Simulation summary

[PBEsol] FePt [P4/nmm]: unit cell volume (Z = 2) = 53.66 Å³
[r²SCAN] aluminium sulfide [Cc]: unit cell volume = 435.6 Å³, number of formula units Z = 4
[LAK] HfThSi2O8 [I-4m2]: unit cell volume (24 atoms) = 293.5 Å³, volume per atom = 12.23 Å³
[r²SCAN] Be3(AsO4)2 [C2/c]: unit cell volume (52 atoms) = 550.7 Å³
[r²SCAN] Li4Ca3O5 [R-3m]: unit cell volume (hexagonal axes) = 394.9 Å³, number of atoms in the cell = 36, volume per atom = 10.97 Å³
[r2SCAN+rVV10] HfZrPtSe6 [P3m1]: unit cell volume (9 atoms) = 217.0 Å³
[r2SCAN+U] CuFeV4O12 [C2]: unit cell volume = 482.4 Å³, number of formula units Z = 2
[r2SCAN+rVV10] CsGeIBr2 [Cmcm]: unit cell volume = 745.6 Å³, number of atoms in the cell = 20
[PET-OMat-S (machine-learned potential)] Hf3ZrO8 [Amm2]: unit cell volume = 271.8 Å³, number of formula units Z = 2
[PBEsol] BaCaTi2O6 [Pmm2]: unit cell volume = 121.6 Å³, number of formula units Z = 1
[r²SCAN] AlV2O4 [Imma]: unit cell volume (56 atoms) = 567.3 Å³
[Stillinger-Weber (force field)] CdZnSeS [Pmm2]: unit cell volume = 95.00 Å³, number of formula units Z = 1